Computed values

- C5H5Cl3Ti (P21/m), at 1.5 GPa: rVV10 hole effective mass (harmonic mean over directions) 3.762 m0
- Hf3Ge2 (P4/mbm): DFT-r2SCAN dimensionless electron–phonon coupling (EPC) strength λ 0.48, percentage of the electron-phonon coupling constant λ from the three lowest branches 25 %, T<sub>c</sub> 0.82 K, anisotropic superconducting transition temperature 0.98 K, T<sub>c</sub>^McMillan 0.95 K, Allen-Dynes superconducting critical temperature 0.97 K
- In<sub>2</sub>HfI<sub>6</sub> (R-3): r²SCAN+rVV10 density ρ 5.42 g/cc, energy relative to competing phases 12 meV per atom, cohesive energy of the solid 3.11 eV/atom
- In<sub>3</sub>GaSeS<sub>3</sub> (Pm), under biaxial strain of -3% in the (001) plane: DFT-r2SCAN calculated VBM–CBM gap 1.52 eV